First-principles data

compound & symmetry & theory & remark & result \\
\hline
CdIr$_2$Ge$_2$ & I4/mmm, #139 & r²SCAN & - & cell volume 173.9 Å³; number of atoms in the cell 10; volume per atom 17.39 Å³ \\
Fe$_3$Mn$_5$Pt$_8$ & Amm2, #38 & PET-OMat-S (machine-learned potential) & not the ground state & cell volume (Z = 2) 466.3 Å³ \\
TlCl$_2$ & I4$_1$/a, #88 & r2SCAN+rVV10 & - & cell volume (24 atoms) 733.4 Å³ \\
ScBa$_2$TaO$_6$ & Amm2, #38 & GGA-PBEsol & - & cell volume (20 atoms) 276.5 Å³; volume per atom 13.83 Å³ \\